RbGaAl2Cl8 (R-3) / r2SCAN+rVV10 / convex hull distance ΔE_hull 24 meV/atom / cohesive energy per atom 3.63 eV atom⁻¹ / density ρ 2.45 g cm⁻³